{"formula": "MoCs2S4", "sg": "Pnma, No. 62", "xc": "DFT-HSE06", "theoretical least direct gap [eV]": 2.55, "theoretical band gap with spin-orbit coupling [eV]": 2.55}
{"formula": "HfTa2Ga2", "sg": "P4/mbm", "xc": "DFT-r2SCAN", "absorption of a small sphere in water (400 to 700 nm) [μm²/μm³]": 13, "absorption of a small sphere in water (700 to 1350 nm) [μm²/μm³]": 6.7}
{"formula": "GaIr2SrSi", "sg": "P4/nmm, No. 129", "xc": "DFT-r2SCAN", "shear modulus [GPa]": 62, "Young's modulus [GPa]": 163}
{"formula": "AlRu3Nb2", "sg": "P4/mmm, No. 123", "xc": "r2SCAN+D3(BJ)+SOC", "formation energy [eV per atom]": -0.52}
{"formula": "TiO2-II", "xc": "DFT-r2SCAN", "hole Frohlich coupling": 2.44, "hole polaron binding [meV]": 238, "hole polaron mass [m_e]": 3.2, "mean longitudinal polar phonon [meV]": 94}
{"formula": "TcCs2I2Br4", "sg": "I4/mmm, No. 139", "xc": "r2SCAN+rVV10", "hole mass (in the ab plane) [m_e]": 1.7, "hole mass (along c) [m_e]": 0.77}
{"formula": "Ga2Mg2Se3S2", "sg": "P-3m1, No. 164", "xc": "DFT-r2SCAN", "r2SCAN gap without the coupling [eV]": 1.19}
{"formula": "InGaSc3N5", "sg": "Imm2, No. 44", "xc": "DFT-HSE06", "theoretical band gap [eV]": 2.14}
{"formula": "rhombohedral NiS(02-21) deposited on half-Heusler LiAlSi(110)", "xc": "r2SCAN+rVV10", "shortest distance across [Å]": 2.25, "interface dipole [eV]": 1.54}
{"formula": "Pt6Sr2BAs", "sg": "I4mm, No. 107", "xc": "DFT-r2SCAN", "colour CIELAB (L*)": 80, "colour CIELAB (a*)": -2, "colour CIELAB (b*)": 1, "colour CIELAB (C*)": 2}
{"formula": "NiV3", "sg": "Pm-3n, No. 223", "xc": "vdW-DF2", "density of states within about 0.2 eV of the Fermi level [states/eV per atom]": 1.512}
{"formula": "wurtzite GaN", "case": "magnesium–vacancy complex (Mg_Ga–V_Ga)", "xc": "DFT-HSE06", "remark": "Mg_Ga–v_Ga(-4) may not be converged; Mg_Ga–v_Ga can rearrange into a lower defect", "net spin moment (charge -4) [μB]": 0}
{"formula": "GaTlHf4N2", "sg": "P-6m2, No. 187", "xc": "PET-OMat-S (machine-learned potential)", "remark": "without LO-TO splitting", "highest zone-center phonon frequency [cm⁻¹]": 523}
{"formula": "Cu3BaO4", "sg": "Cmmm, No. 65", "xc": "DFT-HSE06", "electronic permittivity": 4.24, "refractive index": 2.06, "birefringence": 0.479, "reflectance below the gap": 0.120, "electronic polarisability [Å³ per formula unit]": 14.8}
{"formula": "ZnZr6Sb2", "sg": "P-62m, No. 189", "xc": "vdW-DF2", "formation energy [eV per atom]": -0.37}
{"formula": "wurtzite AlN", "sg": "P63mc, No. 186", "case": "calcium–gallium complex (Ca_Al–Ga_Al)", "xc": "DFT-HSE06", "transition level above valence band (+1/0) [eV]": 0.47, "transition level below conduction band (+1/0) [eV]": 5.13, "transition level above valence band (0/-1) [eV]": 1.08, "transition level below conduction band (0/-1) [eV]": 4.52}
{"formula": "Ba4B2ON4", "sg": "Cmce, No. 64", "xc": "DFT-r2SCAN", "field gradient Vzz (B) [×10²¹ V/m²]": -3.40, "field gradient's asymmetry (B)": 0.03, "quadrupole coupling size (B) [MHz]": 3.33, "highest NQR line (B) [MHz]": 1.67, "field gradient Vzz (O) [×10²¹ V/m²]": 1.49, "field gradient's asymmetry (O)": 0.09}
{"formula": "Al4SrO7", "sg": "C2/c, No. 15", "case": "chlorine replacing oxygen (Cl_O), 4e site (0, 0.47, 0.25)", "xc": "DFT-HSE06", "remark": "further charges may be stable", "transition level above valence band (+1/-1) [eV]": 5.42, "transition level below conduction band (+1/-1) [eV]": 0.12}
{"formula": "Pd6Ba5", "sg": "Cmmm, No. 65", "xc": "DFT-r2SCAN", "interband ε2 (0.5 eV)": 35, "interband ε2 (0.75 eV)": 29, "interband ε2 (1 eV)": 23, "interband ε2 (1.25 eV)": 16, "interband ε2 (1.5 eV)": 14, "interband ε2 (2 eV)": 11}
{"formula": "AlFe3Sc2", "sg": "P63/mmc, No. 194", "xc": "DFT-r2SCAN", "mean energy of a set of vacancies [eV]": 2.46}
{"formula": "AuCl5", "sg": "Cmcm, No. 63", "xc": "r2SCAN+rVV10", "mean electron effective mass [electron masses]": 0.56}
{"formula": "Ce2FeO5", "sg": "Pnma", "xc": "r2SCAN+U", "energy above hull [meV/atom]": 53, "density [g/cm³]": 5.97}
{"formula": "CrFeP2", "sg": "Pmc21", "xc": "DFT-r2SCAN", "formation energy [eV per atom]": -0.47}
{"formula": "Bi3CuPd12", "sg": "P4/mmm, No. 123", "xc": "DFT-r2SCAN", "mean Bader basin volume (Pd) [Å³]": 16.3, "mean Bader basin volume (Cu) [Å³]": 11.8, "mean Bader basin volume (Bi) [Å³]": 18.5}